| formula | symmetry | method | result |
|---|---|---|---|
| Ba3Ir4Sn16 | I4/mmm | r2SCAN meta-GGA | unit cell volume 1259 Å³; number of atoms in the cell 46 |
| Ba3ZrTi2O9 | P-3m1 | r2SCAN meta-GGA | unit cell volume (Z = 1) 201.0 Å³ |